Within r²SCAN+rVV10, CdHg2SSe2 in #36 is found to have a volume of 28 Å³/atom.
AsGeO6V in #149 was studied in HSE06, where its volume equals 11 Å³/atom.
Mo3Nb4Ti in #47 was studied in r2SCAN, where its volume equals 17 Å³/atom.
W2MoGeC4 in P3m1 (-0.5% biaxial strain in the (11-20) plane) was studied in PBEsol, where its volume equals 12 Å³/atom.